Computed values

With PET-OMAD-S (machine-learned potential), we obtain for ZnBeTe$_2$ (R3m, no. 160) (+4.5% biaxial strain in the (0001) plane, other dimensions held) a strain energy of 36.58 meV/atom and a mean biaxial stress (tension positive) of 4.699 GPa.
With DFT-PBEsol, we obtain for SnAgCsCl$_6$ (P312, no. 149) (+2.25% shear strain between [11-20] and [1-100]) a strain energy of 0.224 meV/atom and a shearing stress of 0.095 GPa.
Calculations on Hf$_2$PbSrO$_6$ (Imm2, no. 44) (+1% uniaxial strain along [001]) with DFT-PBEsol yield a strain energy of 0.958 meV/atom and a tension-positive uniaxial stress of 2.251 GPa.
Calculations on BeHgZn2S4 (R3m) (+1.5% uniaxial strain along [1-100]) with DFT-r2SCAN yield a strain energy of 1.059 meV/atom and a tension-positive uniaxial stress of 1.148 GPa.
With DFT-r2SCAN, we obtain for ordered Cs$_{0.5}$K$_{0.25}$Rb$_{0.25}$CaSb (I4mm, no. 107) (-0.5% uniaxial strain along [100]) a strain energy of 0.106 meV/atom and a tension-positive uniaxial stress of -0.163 GPa.
With DFT-r2SCAN, we obtain for cubic double perovskite strontium aluminum niobate (+1.5% biaxial strain in the (111) plane) a strain energy of 6.453 meV/atom and a mean biaxial stress (tension positive) of 5.713 GPa.
With PET-OMat-S (machine-learned potential), we obtain for ordered Ta$_{0.6}$Nb$_{0.4}$C (Immm, no. 71) (+1.5% biaxial strain in the (010) plane) a strain energy of 10.52 meV/atom and a mean biaxial stress (tension positive) of 9.588 GPa.
With SevenNet-0 (machine-learned potential), we obtain for La4IrRh3Au2 (Cm) (+0.75% uniaxial strain along [100]) a strain energy of 0.191 meV/atom and a tension-positive uniaxial stress of 0.337 GPa.
With GFN1-xTB (tight binding), we obtain for Al$_4$NP$_2$As (Pmm2, no. 25) (+0.5% uniaxial strain along [001]) a strain energy of 0.091 meV/atom and a tension-positive uniaxial stress of 0.295 GPa.
With vdW-DF-cx, we obtain for AlZnBO$_4$ (I$\bar{4}$, no. 82) (-0.8% biaxial strain in the (001) plane) a strain energy of 0.800 meV/atom and a mean biaxial stress (tension positive) of -1.401 GPa.
Calculations on Ge3S5Se (Cm) (+3% biaxial strain in the (001) plane) with r2SCAN+rVV10 yield a strain energy of 9.156 meV/atom and a mean biaxial stress (tension positive) of 2.224 GPa.
With PET-MAD-S 1.6 (machine-learned potential), we obtain for ZrSi2C3 (Imm2) (-3.6% biaxial strain in the (100) plane, other dimensions held) a strain energy of 48.25 meV/atom and a mean biaxial stress (tension positive) of -19.29 GPa.
Calculations on CaZr2TeO8 (Cmmm) (-1.5% biaxial strain in the (001) plane) with DFT-r2SCAN yield a strain energy of 5.926 meV/atom and a mean biaxial stress (tension positive) of -5.011 GPa.
With MACE-MPA-0 (machine-learned potential), we obtain for CuAgPdO$_4$ (Imma, no. 74) (+1% biaxial strain in the (001) plane, other dimensions held) a strain energy of 1.470 meV/atom and a mean biaxial stress (tension positive) of 1.869 GPa.
With PET-OMAD-S (machine-learned potential), we obtain for CaCdCu4O6 (Pmm2) (-1.5% biaxial strain in the (100) plane) a strain energy of 1.410 meV/atom and a mean biaxial stress (tension positive) of -1.301 GPa.
With DFT-r2SCAN, we obtain for ordered Cd$_{0.2}$Zn$_{0.8}$S (R3m, no. 160) (+3.6% shear strain between [0001] and [11-20]) a strain energy of 2.042 meV/atom and a shearing stress of 0.879 GPa.